At the GW (G0W0 from PBE) level, wurtzite ZnO in P63mc (+1.5% uniaxial strain along [0001]) shows a calculated E_g (direct) of 1.743 eV. When unstrained ZnO (P63mc) is measured, the band gap is 3.4 eV (298 K).